Simulation summary

r2SCAN+rVV10 predicts that the gallium tin tantalum oxide GaSnTaO6 [P-1] has a unit cell volume of 396.4 Å³, a number of atoms in the cell of 36 and a volume per atom of 11.01 Å³.
MACE-MPA-0 (machine-learned potential) gives LaZn intermetallic [Pm-3m] a cell volume V (2 atoms) of 53.30 Å³ and a volume per atom of 26.65 Å³.
r2SCANh predicts that the aluminum niobium nitride AlNbN2 [P6_3/mmc] has a unit cell volume of 75.04 Å³ and a number of formula units Z of 2.
r2SCAN+rVV10 gives the lanthanum aluminum oxide LaAl3O6 [Cmc2_1] a unit cell volume (120 atoms) of 1415 Å³ and a volume per atom of 11.79 Å³.
GGA-PBEsol gives the yttrium nickel palladium silicide Y2NiPdSi [Cm] a unit cell volume (10 atoms) of 184.4 Å³.
r²SCAN predicts that ZnSiN2 [I-42d] has a cell volume V of 163.7 Å³, a number of atoms in the cell of 16 and a volume per atom of 10.23 Å³.
GGA-PBEsol gives the cadmium titanium nitride CdTiN2 [R-3m] a unit cell volume (hexagonal axes) of 133.8 Å³ and a number of atoms in the cell of 12.
LDA predicts that Pb5SnSe3S3 [P4/mmm] has a conventional cell volume (Z = 1) of 306.6 Å³.
GGA-PBEsol predicts that the yttrium indium nitride YIn4N5 [C2/m] has a unit cell volume of 258.2 Å³ and a number of atoms in the cell of 20.
r²SCAN predicts that Mg2Zn3Se2O3 [P1] has a unit-cell volume of 157.0 Å³, a number of atoms in the cell of 10 and a volume per atom of 15.70 Å³.
r2SCAN+rVV10 predicts that the potassium nickel telluride KNi2Te2 [I4/mmm] has a cell volume V of 234.4 Å³, a number of atoms in the cell of 10 and a volume per atom of 23.44 Å³.
PET-OMat-S (machine-learned potential) gives the zirconium titanium germanide ZrTiGe [P4/nmm] a volume of the conventional unit cell of 109.4 Å³ and a number of formula units Z of 2.
GGA-PBEsol gives Sc2PdCu2 intermetallic [P4/mbm] a unit cell volume of 161.4 Å³ and a number of atoms in the cell of 10.
MACE-MPA-0 (machine-learned potential) gives cubic AlP a volume of the conventional unit cell (Z = 4) of 165.4 Å³.
GGA-PBEsol predicts that ZrCrNb2C4 [C2/m] has a conventional cell volume of 173.9 Å³ and a number of formula units Z of 2.
GGA-PBEsol gives the yttrium zirconium palladium antimonide YZrPd2Sb2 [P-3m1] a unit cell volume of 123.2 Å³ and a number of formula units Z of 1.
GGA-PBE gives A15 Nb3Ge [Pm-3n] a cell volume (Z = 2) of 137.4 Å³.
r²SCAN gives Cd2ZnGa3As3S3 [Pmm2] a unit cell volume (Z = 1) of 275.9 Å³ and a volume per atom of 22.99 Å³.
SevenNet-l3i5 (machine-learned potential) gives ordered Ta0.25Nb0.75As0.5P0.5 [Pmm2] a cell volume V (8 atoms) of 136.3 Å³.
r2SCAN+rVV10 gives TiCoAl2 intermetallic [I4/mmm] a unit-cell volume (Z = 2) of 108.6 Å³.
r2SCANh gives TlLa12Ag3Ge4S28 [P3] a unit cell volume of 1129 Å³, a number of formula units Z of 1 and a volume per atom of 23.53 Å³.
r2SCAN+rVV10 gives the yttrium copper antimonide YCuSb2 [P4/nmm] a cell volume of 180.6 Å³ and a number of formula units Z of 2.
GFN1-xTB (tight binding) predicts that the tin silicide SnSi2 [Pmna] has a unit cell volume of 298.9 Å³ and a number of atoms in the cell of 12.
r2SCAN+rVV10 gives the strontium molybdenum telluride SrMo6Te6 [P-6] a unit cell volume (13 atoms) of 340.9 Å³.
r²SCAN gives MnFe5 intermetallic [Amm2] a volume of the conventional unit cell (Z = 2) of 151.3 Å³ and a volume per atom of 12.61 Å³.
PET-OMat-S (machine-learned potential) gives Al4NbGa3 intermetallic [I4/mmm] a cell volume V of 275.2 Å³ and a number of atoms in the cell of 16.
r2SCAN+rVV10 predicts that NCl [P-1] has a volume of the conventional unit cell of 89.66 Å³ and a number of formula units Z of 2.
PET-MAD-S 1.6 (machine-learned potential) gives the cesium rubidium titanium fluoride CsRbTiF6 [P3m1] a volume of the conventional unit cell of 154.9 Å³, a number of atoms in the cell of 9 and a volume per atom of 17.21 Å³.
GGA-PBEsol predicts that ordered MgSi0.5Ge0.5P0.5As1.5 [P1] has a cell volume V of 186.3 Å³ and a number of atoms in the cell of 8.
r²SCAN predicts that the neodymium indium telluride NdInTe3 [Cmcm] has a unit-cell volume (20 atoms) of 636.6 Å³.
GGA-PBEsol gives the scandium aluminum indium nitride Sc6Al3InN10 [Pm] a unit-cell volume of 209.8 Å³ and a number of formula units Z of 1.
SevenNet-l3i5 (machine-learned potential) predicts that the molybdenum arsenide MoAs [P6_3/mmc] has a unit-cell volume of 65.39 Å³ and a number of formula units Z of 2.